We ran r2SCAN meta-GGA on B2 NiAl (Pm-3m) and found that its electrical resistivity of a square nanowire 8 nm wide at 300 K (r2SCAN, with any SOC correction) is 15.1 μΩ·cm, its Drude relaxation time at 300 K (r2SCAN, with any spin-orbit correction) is 16.8 fs, its phonon-limited resistivity at 77 K from the Ziman formula (r2SCAN, including any spin-orbit correction) is 0.76 μΩ·cm, its unscreened free-carrier plasma energy (r2SCAN meta-GGA, any SOC correction included) is 7.30 eV, its temperature coefficient of the phonon-limited resistivity at 300 K (r2SCAN, with any spin-orbit correction) is 0.373 % per K and its ρ_max/ρ_min over directions (r2SCAN, SOC-corrected where applicable) is 1.00.
We ran r2SCAN meta-GGA on Nb2CAs MAX phase and found that its electrical resistivity of a square nanowire 8 nm wide at 300 K (r2SCAN, with any SOC correction) is 25.9 μΩ·cm, its Drude relaxation time at 300 K (r2SCAN, with any spin-orbit correction) is 10.3 fs, its ρph(77 K) from Ziman's resistivity formula is 1.85 μΩ·cm, its unscreened free-carrier plasma energy (r2SCAN meta-GGA, any SOC correction included) is 5.13 eV, its temperature coefficient of the phonon-limited resistivity at 300 K (r2SCAN, with any spin-orbit correction) is 0.411 % per K and its ρ_max/ρ_min over directions (r2SCAN, SOC-corrected where applicable) is 1.37.